WCu4Al3 (I4/mmm) / SevenNet-l3i5 (machine-learned potential) / conventional cell volume 213.8 Å³ / number of formula units Z 2
CdI2-type calcium iodide / r²SCAN / conventional cell volume 128.2 Å³ / number of formula units Z 1 / volume per atom 42.72 Å³
orthorhombic B2 C1 Ho1 (Pbam) / PBE / conventional cell volume (Z = 4) 169.9 Å³
rhombohedral Mg2 S8 V1 Y3 (R-3m) / r²SCAN / conventional cell volume (hexagonal axes, 42 atoms) 979.0 Å³ / volume per atom 23.31 Å³
Sc2Ni6Si (P-3m1) / PBEsol / conventional cell volume 113.9 Å³ / number of formula units Z 1
monoclinic Co1 Ni1 S4 (P21/c) / r²SCAN / conventional cell volume 177.1 Å³ / number of atoms in the cell 12
trigonal Cl6 Mg2 Pb1 (P-31m) / r²SCAN / conventional cell volume (9 atoms) 225.7 Å³ / volume per atom 25.08 Å³
triclinic C3 Co1 Mn1 N3 (P-1) / r²SCAN / conventional cell volume 422.1 Å³ / number of formula units Z 4
tetragonal Br1 Cl5 Cs2 Pb2 (I4/mmm) / PBE+D3(BJ) / conventional cell volume 745.3 Å³ / number of formula units Z 2
monoclinic Al1 Ga1 In1 N3 (P21) / SevenNet-l3i5 (machine-learned potential) / conventional cell volume 151.1 Å³ / number of formula units Z 2 / volume per atom 12.59 Å³
tetragonal Ag1 Pd1 Ti8 Zn2 (I4/mmm) / AM05 / conventional cell volume (24 atoms) 380.7 Å³
trigonal O6 Pd2 Ra1 Sr1 (P3m1) / r²SCAN+D3(BJ) / conventional cell volume 148.0 Å³ / number of atoms in the cell 10 / volume per atom 14.80 Å³
tetragonal Hf1 S4 Sr1 (P42/mmc) / r²SCAN+rVV10 / conventional cell volume 255.5 Å³ / number of formula units Z 2
rhombohedral Ba1 In1 Rh2 (R-3m) / r²SCAN+D3(BJ) / conventional cell volume (hexagonal axes, Z = 3) 305.4 Å³
cubic K1 Po2 (Fd-3m) / r²SCAN / conventional cell volume (24 atoms) 938.4 Å³
rhombohedral Cu1 Ge1 P1 Se1 (R3m) / PBEsol / conventional cell volume (hexagonal axes) 241.2 Å³ / number of atoms in the cell 12 / volume per atom 20.10 Å³
CSi2 (P3m1) / PET-OMat-S (machine-learned potential) / conventional cell volume (Z = 4) 154.4 Å³
triclinic B1 P1 S2 Se2 (P1) / r²SCAN+rVV10 / conventional cell volume (6 atoms) 123.9 Å³
BiGaO4 (Cmmm) / r²SCAN / conventional cell volume 141.0 Å³ / number of atoms in the cell 12
cubic copper(I) oxide (Cu2O) (Fm-3m) / r²SCAN / conventional cell volume (Z = 4) 132.0 Å³ / volume per atom 11.00 Å³
orthorhombic lithium metagermanate (Li2GeO3) (Cmc21) / revPBE+D3 / conventional cell volume (24 atoms) 253.0 Å³
monoclinic Ga4 Yb1 (C2/m) / r²SCAN / conventional cell volume (10 atoms) 193.4 Å³
monoclinic Mo1 O6 W1 (P21) / r²SCAN+U / conventional cell volume (16 atoms) 216.3 Å³
tetragonal Au1 Ga1 O2 (P4mm) / PBE+D3(BJ) / conventional cell volume (Z = 1) 52.92 Å³ / volume per atom 13.23 Å³
trigonal Ag5 Pd4 Sn3 (P3m1) / MACE-MPA-0 (machine-learned potential) / conventional cell volume (12 atoms) 216.1 Å³ / volume per atom 18.01 Å³
orthorhombic Ba2 Bi2 Mg1 (Cmc21) / PET-MAD-S 1.6 (machine-learned potential) / conventional cell volume (Z = 4) 814.7 Å³
tetragonal Ba2 Ca1 S6 W1 (I4/m) / PBEsol / conventional cell volume 486.6 Å³ / number of atoms in the cell 20
Sr4SeSBr4 (C2/m) / vdW-DF3-opt2 / conventional cell volume (20 atoms) 658.9 Å³
monoclinic Ge1 O4 Si1 (P21) / r²SCAN / conventional cell volume 184.8 Å³ / number of formula units Z 2
tetragonal Cd2 S1 Se1 (P-4m2) / SevenNet-0 (machine-learned potential) / conventional cell volume 112.3 Å³ / number of formula units Z 1
SrAu2Zn2 (I4/mmm) / WC / conventional cell volume 209.5 Å³ / number of formula units Z 2
monoclinic Al1 Fe1 La2 O6 (C2/m) / PBEsol / conventional cell volume (Z = 2) 228.0 Å³